r2SCAN+rVV10 predicts that NbIr3(110) (Pm-3m) on top of lanthanum aluminate (110) (Pm-3m) has a minimum interfacial distance of 1.95 Å and a potential step due to the interface dipole of 0.22 eV.
HSE06 gives Ga incorporated on the Zn sublattice (site 1 of 2) in monoclinic zinc diarsenide (sublattice concentration 1/16) (remark: doubtful) a substitutional energy of 0.79 eV.
r2SCAN gives the (001) tetragonal Ti2La3O7 surface [I4/mmm] (outermost layer TiO2, subsurface LaO) a vacuum work function of 2.11 eV.
r2SCAN predicts that orthorhombic Pt3Ca2Ge5 [Cmc21] has a worst-axis ρ_0λ of 75.8 ×10⁻¹⁶ Ω m².
r2SCAN predicts that cubic RhSrCsH6 [F-43m] has a theoretical energy gap of 3.11 eV.
r2SCAN with HSE06 band edges predicts that Sc on Al's site in ScAlO3 perovskite [Pnma] (in the growth that favours it most) has an energy of defect formation with the Fermi level at the gap centre of 1.32 eV.
r2SCAN+U predicts that tetragonal VAg2CaO4 [P42/mcm] has a total magnetic moment per atom of 0.00 μB per atom.
r2SCAN+rVV10 gives orthorhombic indium(II) chloride [Pnna] an average In vibrational frequency ω_av of 88 1/cm and an average Cl vibrational frequency ω_av of 145 1/cm.
r2SCAN+rVV10 predicts that a small electron polaron in orthorhombic Cd4Te3Se [Pmm2] (remark: no self-trapped carrier was found) has a polaron self-trapping energy of 0.00 eV.
r2SCAN+rVV10 gives CsPaSe2Cl [P21/m] an E above hull of 45 meV atom⁻¹, a cohesive energy (E_coh) of 4.74 eV atom⁻¹, a theoretical density of 5.14 g/cm^3 and a ΔH_f (incl. SOC) of -1.872 eV atom⁻¹.
r2SCAN+rVV10 gives triclinic C24H20CdN10O6 [P-1] an average Bader charge of Cd of 1.43 e, an average Bader charge of C of 0.44 e, an average Bader charge of O of -0.85 e, an average Bader charge of N of -1.16 e and an average Bader charge of H of 0.24 e.
revPBE gives K2EuGeSe5 [P21/c] (remark: it relaxed far from the starting structure) a formation enthalpy of -0.99 eV atom⁻¹.
r2SCAN+rVV10 shifted to the HSE06 gap predicts that monoclinic C4H16Cl4CuN6 [C2/c] has a n_b(589 nm) of 1.64, a refractive index n at 5° from [100] (λ = 589 nm) of 1.70 and a RI at 589 nm (close to the ab-plane normal) of 1.82.
HSE06 predicts that monoclinic Sn2KSe4 [Cm] has an average volume per atom of 34.1 A^3/atom.
PBEsol+DMFT gives trigonal Fe6N [P-31m] a theoretical energy gap of 0.00 eV.
r2SCAN+SOC predicts that negative charge carriers (e⁻) in monoclinic BaP2 [P21/c] (remark: The undoped crystal's own electrons and holes change the coefficient by 10 μV/K or more up to 10¹⁹ per cm³ at 900 K, and the second set's often at heavier doping and lower temperature too. Those values hang on the gap, and on giving electrons and holes the same relaxation time. r2SCAN usually makes a gap too narrow. HSE06 gives these bands a gap of 1.12 eV) has a 900 K Seebeck coefficient when doped to 1e+18 carriers per cubic centimeter of -314 μV K⁻¹, a 900 K Seebeck coefficient when doped to 1e+19 carriers per cubic centimeter of -382 μV K⁻¹, a 900 K Seebeck coefficient when doped to 1e+20 carriers per cubic centimeter of -210 μV K⁻¹ and a 900 K Seebeck coefficient when doped to 1e+21 carriers per cubic centimeter of -95 μV K⁻¹.
r2SCAN+rVV10 predicts that trigonal Tl3K6Cl14 [P3] has a total magnetic moment per atom of 0.00 μB per atom.
optB88-vdW gives Ca2ZnNSb [P21/m] (-1% biaxial strain in the (100) plane) an average volume per atom of 21.7 A^3/atom.
v2-sregTM gives monoclinic PdCsCl3 [C2/m] (remark: doubtful) a conduction-band effective mass of 4.81 m0.
r2SCAN predicts that orthorhombic NbTaZr2Ge2 [Immm] has an average volume per atom of 18.6 A^3/atom.
r2SCAN gives orthorhombic TiHfSb [Pnma] a ⟨V_Bader⟩(Hf) of 17.7 Å³, a ⟨V_Bader⟩(Ti) of 13.6 Å³ and a ⟨V_Bader⟩(Sb) of 29.2 Å³.
rev-vdW-DF2 predicts that a neutral Al-on-Sc antisite defect in rhombohedral AlScCl6 [R3] (32-atom cell, chemical potentials of the pure elements) has an E_form of 2.35 eV.
PBEsol predicts that cubic Au2Li [Fd-3m] has an electronic DOS in a window of about ±0.4 eV centered on the Fermi energy of 0.264 states/eV per atom.
r2SCAN gives monoclinic SnAgCu4 [C2] a theoretical density of 9.396 g/cm^3, a ⟨d_NN⟩ of 2.612 Å, a cell length a of 8.017 Å, a cell parameter along the b axis of 4.766 Å, a cell length c of 5.261 Å and a lattice angle β of the conventional cell of 122.3 degrees.